crystal, space group, case, theory, remark, result
monoclinic SiTeS, P21/c, -, r²SCAN+rVV10, -, principal EFG component Vzz at the Si site -0.68 ×10²¹ V/m²; electric field gradient asymmetry η at the silicon nucleus 0.83; principal EFG component Vzz at the Te site -56.8 ×10²¹ V/m²; electric field gradient asymmetry η at the tellurium nucleus 0.49; principal EFG component Vzz at the S site -12.9 ×10²¹ V/m²; electric field gradient asymmetry η at the sulfur nucleus 0.70
Mg2PdCu, P4/mmm, -, r2SCAN, -, elastic constant C11 104 GPa; elastic constant C12 81.8 GPa; elastic constant C13 77.9 GPa; elastic constant C33 110 GPa; elastic constant C44 63.5 GPa; elastic constant C66 65.2 GPa
Ti4WRu3, P4/mmm, -, r2SCAN, -, shear modulus G 102 GPa; Young's modulus E 265 GPa; transverse contraction ratio 0.30; D_calc 9.52 g/cc; bulk modulus (K) 222 GPa; universal elastic anisotropy index 0.13
hexagonal LiPd, P-6m2, -, r2SCAN, -, width of the photon-energy range with hyperbolic dispersion 1.39 eV; ⟨ε2^inter⟩ (800–2500 nm) 14
Ni3Cu, Pnma, -, r2SCAN, -, net magnetic moment μ 0.5 Bohr magnetons per atom
glassy Si3N4, -, As incorporated on the Si site, HSE06, this method failed its lab check in oxides; a learned potential made the glass, site-to-site spread (1σ) of the (+1/0) transition level above the valence band maximum 0.48 eV; site-to-site spread (1σ) of the (0/-1) transition level above the valence band maximum 0.53 eV; site-to-site spread (1σ) of the (+1/-1) transition level above the valence band maximum 0.41 eV
monoclinic La2Rh2Sn, C2/c, -, r2SCAN, -, elastic constant C46 3.3 GPa
tetragonal CeCuOSe, P4/nmm, -, HSE06, -, calculated Eg 2.5 eV